{"compound": "SrPt2Ga2 intermetallic", "space_group": "I4/mmm", "method": "r2SCAN", "states at the Fermi level [per eV per atom]": 0.38}
{"compound": "niobium tungsten telluride NbWTe4", "space_group": "Cm", "method": "r2SCAN+rVV10", "states at the Fermi level [per eV per atom]": 0.38}
{"compound": "La2Ir4ZnGe3", "space_group": "P-4m2", "method": "r2SCAN", "states at the Fermi level [per eV per atom]": 0.61}
{"compound": "Al2 C2 N1 Ti5", "space_group": "R-3m", "method": "r2SCAN", "states at the Fermi level [per eV per atom]": 0.41}
{"compound": "Sc3AuGa3 intermetallic", "space_group": "Imm2", "method": "r2SCAN", "states at the Fermi level [per eV per atom]": 0.55}
{"compound": "scandium zirconium rhodium telluride Sc3Zr3RhTe2", "space_group": "P-62m", "method": "r2SCAN", "states at the Fermi level [per eV per atom]": 0.83}
{"compound": "vanadium iron silicide VFe14Si", "space_group": "Cmmm", "method": "r2SCAN", "states at the Fermi level [per eV per atom]": 0.54}
{"compound": "TaV6Al", "space_group": "Amm2", "method": "r2SCAN", "states at the Fermi level [per eV per atom]": 1.05}
{"compound": "Ca6AgIn2", "space_group": "P-3m1", "method": "r2SCAN", "states at the Fermi level [per eV per atom]": 0.17}
{"compound": "Sc4InGa3", "space_group": "Pmm2", "method": "r2SCAN", "states at the Fermi level [per eV per atom]": 0.73}
{"compound": "TiTaMoMn intermetallic", "space_group": "F-43m", "method": "r2SCAN", "states at the Fermi level [per eV per atom]": 0.91}
{"compound": "Sc2Pd5Cu intermetallic", "space_group": "Pbam", "method": "r2SCAN", "states at the Fermi level [per eV per atom]": 0.21}
{"compound": "Heusler Ni2MnSb", "space_group": "Fm-3m", "method": "r2SCAN", "states at the Fermi level [per eV per atom]": 0.51}
{"compound": "MgZrZn2 intermetallic", "space_group": "P4/mmm", "method": "r2SCAN", "states at the Fermi level [per eV per atom]": 0.50}
{"compound": "yttrium rhodium iridium silicide Y2RhIr3Si4", "space_group": "P-4m2", "method": "r2SCAN", "states at the Fermi level [per eV per atom]": 0.37}
{"compound": "W2Cu3Ga8 intermetallic", "space_group": "I-43d", "method": "r2SCAN", "states at the Fermi level [per eV per atom]": 0.23}